Hf3Co2Cu2Sb4 [Cmm2]
functional: r2SCAN meta-GGA
volume of the unit cell (22 atoms): 442.2 Å³